Simulation summary

Q: What does r2SCAN give for MgCu6Al2 (C2/c)?
A: The mean net atomic charge of Mg from Bader analysis is 1.58 e, the mean net atomic charge of Cu from Bader analysis is -0.78 e and the mean net atomic charge of Al from Bader analysis is 1.55 e.

Task: estimate the r2SCAN+rVV10 result for KLu(C2O4)2·4H2O (I4_1/a).
Answer: mean net atomic charge of K from Bader analysis 0.89 e, mean net atomic charge of Lu from Bader analysis 2.30 e, mean net atomic charge of H from Bader analysis 0.62 e, mean net atomic charge of C from Bader analysis 1.75 e and mean net atomic charge of O from Bader analysis -1.26 e

Task: estimate the r2SCAN result for NbVRh2 (P4/mmm).
Answer: mean net atomic charge of Nb from Bader analysis 1.15 e, mean net atomic charge of V from Bader analysis 1.00 e and mean net atomic charge of Rh from Bader analysis -1.07 e

Q: What does r2SCAN give for Cr2ZrO8 (Pmn2_1)?
A: The mean net atomic charge of Cr from Bader analysis is 2.24 e, the mean net atomic charge of Zr from Bader analysis is 2.76 e and the mean net atomic charge of O from Bader analysis is -0.90 e.

Q: What does r2SCAN give for Eu2Mo4O15 (P-1)?
A: The mean net atomic charge of Eu from Bader analysis is 2.24 e, the mean net atomic charge of Mo from Bader analysis is 2.78 e and the mean net atomic charge of O from Bader analysis is -1.04 e.

Task: estimate the r2SCAN result for Rb2NaZnF6 (Fm-3m).
Answer: mean net atomic charge of Rb from Bader analysis 0.91 e, mean net atomic charge of Na from Bader analysis 0.90 e, mean net atomic charge of Zn from Bader analysis 1.70 e and mean net atomic charge of F from Bader analysis -0.74 e

Task: estimate the r2SCAN+rVV10 result for CuZn2SbSe4 (I-42m).
Answer: mean net atomic charge of Cu from Bader analysis 0.42 e, mean net atomic charge of Zn from Bader analysis 0.82 e, mean net atomic charge of Sb from Bader analysis 0.95 e and mean net atomic charge of Se from Bader analysis -0.75 e

Q: What does r2SCAN+rVV10 give for C4H9CdCl3N2O (P2_1/c)?
A: The mean net atomic charge of N from Bader analysis is -1.35 e, the mean net atomic charge of H from Bader analysis is 0.32 e, the mean net atomic charge of Cd from Bader analysis is 1.24 e, the mean net atomic charge of C from Bader analysis is 0.48 e, the mean net atomic charge of O from Bader analysis is -1.23 e and the mean net atomic charge of Cl from Bader analysis is -0.69 e.

Task: estimate the r2SCAN result for bcc molybdenum.
Answer: mean net atomic charge of Mo from Bader analysis 0.00 e

Task: estimate the r2SCAN+rVV10 result for Sr3La2PuTe6 (C2/m).
Answer: mean net atomic charge of Sr from Bader analysis 1.42 e, mean net atomic charge of La from Bader analysis 1.58 e, mean net atomic charge of Pu from Bader analysis 1.37 e and mean net atomic charge of Te from Bader analysis -1.46 e

Q: What does r2SCAN give for γ-tin(IV) nitride?
A: The mean net atomic charge of Sn from Bader analysis is 2.16 e and the mean net atomic charge of N from Bader analysis is -1.62 e.

Task: estimate the r2SCAN result for LaSc2Ir9 (R-3m).
Answer: mean net atomic charge of La from Bader analysis 1.61 e, mean net atomic charge of Sc from Bader analysis 1.72 e and mean net atomic charge of Ir from Bader analysis -0.56 e

Q: What does r2SCAN give for Zr3NiPd3As4 (Pm)?
A: The mean net atomic charge of Zr from Bader analysis is 1.66 e, the mean net atomic charge of Ni from Bader analysis is -0.16 e, the mean net atomic charge of Pd from Bader analysis is -0.45 e and the mean net atomic charge of As from Bader analysis is -0.87 e.

Task: estimate the r2SCAN result for Hf3Zr3MnTe2 (P-62m).
Answer: mean net atomic charge of Hf from Bader analysis 0.78 e, mean net atomic charge of Zr from Bader analysis 0.91 e, mean net atomic charge of Mn from Bader analysis -1.67 e and mean net atomic charge of Te from Bader analysis -1.70 e

Q: What does r2SCAN give for V3Rh3Pt2 (Pmmm)?
A: The mean net atomic charge of V from Bader analysis is 1.19 e, the mean net atomic charge of Rh from Bader analysis is -0.47 e and the mean net atomic charge of Pt from Bader analysis is -1.07 e.

Task: estimate the r2SCAN result for CeRu2Si2 (I4/mmm).
Answer: mean net atomic charge of Ce from Bader analysis 1.59 e, mean net atomic charge of Ru from Bader analysis -1.02 e and mean net atomic charge of Si from Bader analysis 0.22 e

Task: estimate the r2SCAN result for YMgPt6 (P4/mmm).
Answer: mean net atomic charge of Y from Bader analysis 1.79 e, mean net atomic charge of Mg from Bader analysis 1.66 e and mean net atomic charge of Pt from Bader analysis -0.57 e

Q: What does r2SCAN give for KAl3(SO4)2(OH)6 (R-3m)?
A: The mean net atomic charge of K from Bader analysis is 0.88 e, the mean net atomic charge of Al from Bader analysis is 2.61 e, the mean net atomic charge of H from Bader analysis is 0.62 e, the mean net atomic charge of S from Bader analysis is 4.11 e and the mean net atomic charge of O from Bader analysis is -1.47 e.

Task: estimate the r2SCAN result for V2PdC (P6_3/mmc).
Answer: mean net atomic charge of V from Bader analysis 1.31 e, mean net atomic charge of Pd from Bader analysis -0.83 e and mean net atomic charge of C from Bader analysis -1.80 e

Task: estimate the r2SCAN result for Nb2Mn4Al3C3 (C2/c).
Answer: mean net atomic charge of Nb from Bader analysis 1.31 e, mean net atomic charge of Mn from Bader analysis 0.15 e, mean net atomic charge of Al from Bader analysis 0.45 e and mean net atomic charge of C from Bader analysis -1.53 e

Task: estimate the r2SCAN result for Ti2O(PO4)2·H2O (P2_1).
Answer: mean net atomic charge of Ti from Bader analysis 2.42 e, mean net atomic charge of H from Bader analysis 0.64 e, mean net atomic charge of P from Bader analysis 3.91 e and mean net atomic charge of O from Bader analysis -1.39 e

Q: What does r2SCAN give for strontium sulphate (SrSO4) (P2_1/c)?
A: The mean net atomic charge of Sr from Bader analysis is 1.72 e, the mean net atomic charge of S from Bader analysis is 4.09 e and the mean net atomic charge of O from Bader analysis is -1.45 e.

Task: estimate the r2SCAN+rVV10 result for KScTeSe (R3m).
Answer: mean net atomic charge of K from Bader analysis 0.78 e, mean net atomic charge of Sc from Bader analysis 1.77 e, mean net atomic charge of Te from Bader analysis -1.21 e and mean net atomic charge of Se from Bader analysis -1.34 e

Q: What does r2SCAN+rVV10 give for Cr3MoSe8 (Pm)?
A: The mean net atomic charge of Cr from Bader analysis is 1.12 e, the mean net atomic charge of Mo from Bader analysis is 1.12 e and the mean net atomic charge of Se from Bader analysis is -0.56 e.